Calculated properties

[r²SCAN+rVV10] C15H16BrNO4 (P2_1, no. 4): volume of the unit cell (Z = 2) = 708.9 Å³
[PBEsol+D3(BJ)] SiAsH (P3m1, no. 156): volume of the unit cell = 52.44 Å³, number of formula units Z = 1
[HSEsol] In5Al3P4Sb4 (R3m): volume of the unit cell (hexagonal axes) = 1312 Å³, number of atoms in the cell = 48, volume per atom = 27.33 Å³
[r2SCAN meta-GGA] Zn5HgSe6 (P1, no. 1): volume of the unit cell = 258.4 Å³, number of atoms in the cell = 12
[DFT (PBEsol)] cadmium monoantimonide (Pbca, no. 61): volume of the unit cell = 454.7 Å³, number of atoms in the cell = 16
[r²SCAN+rVV10] ScInS3 (P2_1/m, no. 11): volume of the unit cell (10 atoms) = 244.8 Å³, volume per atom = 24.48 Å³
[PET-MAD-S 1.6 (machine-learned potential)] In4GaP5 (R3m, no. 160): volume of the unit cell (hexagonal axes) = 738.5 Å³, number of formula units Z = 3, volume per atom = 24.62 Å³
[DFT (PBE)] Sr3SiSe (P3m1, no. 156): volume of the unit cell = 177.4 Å³, number of formula units Z = 1, volume per atom = 35.48 Å³
[r²SCAN+rVV10] Ag2GeTeS2 (Imm2): volume of the unit cell = 297.8 Å³, number of atoms in the cell = 12
[r2SCAN meta-GGA] Na2Mn(SO4)F2 (C2/c, no. 15): volume of the unit cell = 480.4 Å³, number of formula units Z = 4
[DFT (PBEsol)] Ti8W (I4/mmm, no. 139): volume of the unit cell (18 atoms) = 295.5 Å³
[PET-OMat-S (machine-learned potential)] Sc5Au4In (P4/mmm, no. 123): volume of the unit cell = 203.5 Å³, number of atoms in the cell = 10
[MACE-MPA-0 (machine-learned potential)] CuAgCdGeS2Te2 (P1): volume of the unit cell (Z = 1) = 211.4 Å³, volume per atom = 26.42 Å³
[DFT (PBEsol)] BiTe2 (C2/m, no. 12): volume of the unit cell (Z = 4) = 386.5 Å³
[HISS] NbPt2 (Immm, no. 71): volume of the unit cell = 93.08 Å³, number of formula units Z = 2, volume per atom = 15.51 Å³
[r²SCAN+D3(BJ)] LuAt3 (Cmcm, no. 63): volume of the unit cell (Z = 4) = 674.8 Å³